Calculated properties

According to r2SCAN+rVV10, Na<sub>2</sub>HgI<sub>4</sub> (Fd-3m) has a mean Bader charge (Na) of 0.86 e, a mean Bader charge (Hg) of 0.51 e and a mean Bader charge (I) of -0.56 e.
At the r2SCAN meta-GGA level, HfSi2 (Fddd) shows an energy of formation of -0.5 eV/atom.
According to r2SCAN meta-GGA, Y<sub>2</sub>RuRhAl (Imm2) has a states at the Fermi level per eV per atom of its element (Y 4d) of 0.45, a states at the Fermi level per eV per atom of its element (Ru 4d) of 0.55, a states at the Fermi level per eV per atom of its element (Rh 4d) of 0.28 and a states at the Fermi level per eV per atom of its element (Al 3p) of 0.36.
At the r2SCAN meta-GGA level, Cu2OSe (Cmcm) (remark: metallic, and in good metals electrons carry most of the heat) shows a bulk over shear modulus of 5.66, a longitudinal sound speed of 4.25 km/s, a transverse sound speed of 1.61 km/s, a mean sound speed of 1.82 km/s, a Debye temperature of 226 K and a minimum lattice thermal conductivity of 0.72 W/(m K).